Simulation summary

crystal; symmetry; functional; remark; result
tetragonal Ta₃W₂Rh; P4/mmm; r²SCAN; -; "C11 367 GPa; C12 236 GPa; C13 174 GPa; C33 405 GPa; C44 62.1 GPa; C66 75.8 GPa"
monoclinic Y₄Al₄O₁₁; Pm; r²SCAN; -; "C11 373 GPa; C12 131 GPa; C13 122 GPa; C22 298 GPa; C23 119 GPa; C33 301 GPa"
monoclinic ZnB₂S₄O₁₆; P2₁/c; r²SCAN; -; C46 11.6 GPa
monoclinic FeCoSn₂; P2/m; r²SCAN; -; "C11 212 GPa; C12 48.7 GPa; C13 73.2 GPa; C22 212 GPa; C23 53.3 GPa; C33 187 GPa"
trigonal Sr₃Ag₂Zn₂P₄; P3̄m1; r²SCAN; -; "C11 134 GPa; C12 45.0 GPa; C13 32.1 GPa; C33 102 GPa; C44 36.5 GPa; C14 -1.8 GPa"
orthorhombic Hf₂Ga₃Al; Cmmm; r²SCAN; -; "C44 66.4 GPa; C55 92.0 GPa; C66 74.7 GPa"
rhombohedral YPt₃Al₉; R32; r²SCAN; -; "C11 239 GPa; C12 81.2 GPa; C13 59.3 GPa; C33 271 GPa; C44 75.9 GPa; C14 0.1 GPa"
tetragonal VCoPdPt; I4̄m2; r²SCAN; -; "C11 263 GPa; C12 158 GPa; C13 150 GPa; C33 299 GPa; C44 131 GPa; C66 136 GPa"
wurtz-stannite Cu₂FeSiS₄; -; r²SCAN; -; "C44 29.2 GPa; C55 28.4 GPa; C66 29.9 GPa"
monoclinic palladium diphosphide; C2/c; r²SCAN; -; "C11 144 GPa; C12 71.9 GPa; C13 105 GPa; C22 321 GPa; C23 87.0 GPa; C33 221 GPa"
monoclinic CuTi₂Se₄; C2/m; r²SCAN; -; "C44 32.9 GPa; C55 29.6 GPa; C66 39.3 GPa; C15 4.7 GPa; C25 -3.7 GPa; C35 -10.6 GPa"
monoclinic Ca(BF₄)F; C2/c; r²SCAN; elastically unstable; C46 -1.1 GPa